With r2SCAN, we obtain for NbMn3 (R-3m) a mean Bader charge (Nb) of 0.76 e and a mean Bader charge (Mn) of -0.25 e.
Calculations on orthorhombic BaAu2AsSe4 (I222) with r2SCAN+rVV10 yield a mean Bader charge (Ba) of 1.51 e, a mean Bader charge (Au) of -0.05 e, a mean Bader charge (As) of 0.59 e and a mean Bader charge (Se) of -0.50 e.
Calculations on tetragonal Ta2Pt9Al (P4/mmm) with r2SCAN yield a mean Bader charge (Ta) of 1.85 e, a mean Bader charge (Pt) of -0.64 e and a mean Bader charge (Al) of 2.03 e.
Calculations on monoclinic Li2ZrGeS4 (P2/m) with r2SCAN yield a mean Bader charge (Li) of 0.91 e, a mean Bader charge (Zr) of 2.16 e, a mean Bader charge (Ge) of 0.97 e and a mean Bader charge (S) of -1.24 e.
Calculations on monoclinic AgGa4Bi (C2/m) with r2SCAN yield a mean Bader charge (Ag) of -0.24 e, a mean Bader charge (Ga) of 0.07 e and a mean Bader charge (Bi) of -0.02 e.
Calculations on tetragonal AgMn4O8 (I4/m) with r2SCAN+U yield a mean Bader charge (Ag) of 0.72 e, a mean Bader charge (Mn) of 1.98 e and a mean Bader charge (O) of -1.08 e.
With r2SCAN+U, we obtain for orthorhombic Ce2(SeO3)3 (Pnma) a mean Bader charge (Ce) of 2.29 e, a mean Bader charge (Se) of 2.04 e and a mean Bader charge (O) of -1.19 e.
Calculations on NiPdCuZn (F-43m) with r2SCAN yield a mean Bader charge (Ni) of -0.03 e, a mean Bader charge (Pd) of -0.48 e, a mean Bader charge (Cu) of 0.11 e and a mean Bader charge (Zn) of 0.40 e.
Calculations on tetragonal Y3Pd2Ag (P4/mmm) with r2SCAN yield a mean Bader charge (Y) of 1.63 e, a mean Bader charge (Pd) of -1.73 e and a mean Bader charge (Ag) of -1.43 e.
Calculations on tetragonal Sc2Zr2Zn (I4/mmm) with r2SCAN yield a mean Bader charge (Sc) of 1.23 e, a mean Bader charge (Zr) of -0.47 e and a mean Bader charge (Zn) of -1.50 e.
Calculations on Bi2GeO5 (Cmc21) with r2SCAN yield a mean Bader charge (Bi) of 1.99 e, a mean Bader charge (Ge) of 2.45 e and a mean Bader charge (O) of -1.29 e.
Calculations on orthorhombic SrPd2In (Pmma) with r2SCAN yield a mean Bader charge (Sr) of 1.36 e, a mean Bader charge (Pd) of -0.61 e and a mean Bader charge (In) of -0.15 e.
With r2SCAN+U, we obtain for KCoRhF6 (P312) a mean Bader charge (K) of 0.92 e, a mean Bader charge (Co) of 1.55 e, a mean Bader charge (Rh) of 1.66 e and a mean Bader charge (F) of -0.69 e.
With r2SCAN, we obtain for monoclinic Tl2HgCdF6 (C2/m) a mean Bader charge (Tl) of 0.89 e, a mean Bader charge (Hg) of 1.31 e, a mean Bader charge (Cd) of 1.49 e and a mean Bader charge (F) of -0.77 e.
Calculations on rock-salt GeS with r2SCAN yield a mean Bader charge (Ge) of 0.89 e and a mean Bader charge (S) of -0.89 e.
Calculations on tetragonal Tl5IBr4 (I4/mmm) with r2SCAN+rVV10 yield a mean Bader charge (Tl) of 0.65 e, a mean Bader charge (I) of -0.56 e and a mean Bader charge (Br) of -0.68 e.
With r2SCAN, we obtain for triclinic Ca10AlTi8TaSi10O50 (P-1) a mean Bader charge (Ca) of 1.64 e, a mean Bader charge (Al) of 2.61 e, a mean Bader charge (Ti) of 2.40 e, a mean Bader charge (Ta) of 3.07 e, a mean Bader charge (Si) of 3.31 e and a mean Bader charge (O) of -1.49 e.
Calculations on orthorhombic AgPdAuO4 (Imma) with r2SCAN yield a mean Bader charge (Ag) of 0.77 e, a mean Bader charge (Pd) of 1.48 e, a mean Bader charge (Au) of 1.16 e and a mean Bader charge (O) of -0.85 e.
With r2SCAN, we obtain for orthorhombic Na3PdH4 (Pmn21) a mean Bader charge (Na) of 0.81 e, a mean Bader charge (Pd) of -0.48 e and a mean Bader charge (H) of -0.49 e.
Calculations on La2PdPt3Sn2 (P3m1) with r2SCAN yield a mean Bader charge (La) of 1.65 e, a mean Bader charge (Pd) of -0.67 e, a mean Bader charge (Pt) of -1.17 e and a mean Bader charge (Sn) of 0.44 e.
With r2SCAN+rVV10, we obtain for K3YBi2Se6 (C2/m) a mean Bader charge (K) of 0.80 e, a mean Bader charge (Y) of 1.98 e, a mean Bader charge (Bi) of 1.20 e and a mean Bader charge (Se) of -1.13 e.
With r2SCAN, we obtain for orthorhombic Sc5AgIn6 (Immm) a mean Bader charge (Sc) of 1.31 e, a mean Bader charge (Ag) of -0.52 e and a mean Bader charge (In) of -1.00 e.
With r2SCAN, we obtain for rhombohedral Ca4TiTa3N8 (R-3m) a mean Bader charge (Ca) of 1.37 e, a mean Bader charge (Ti) of 1.94 e, a mean Bader charge (Ta) of 2.37 e and a mean Bader charge (N) of -1.82 e.
Calculations on monoclinic Ba8Pt2AuIn (P2/m) with r2SCAN yield a mean Bader charge (Ba) of 0.96 e, a mean Bader charge (Pt) of -1.94 e, a mean Bader charge (Au) of -1.71 e and a mean Bader charge (In) of -2.07 e.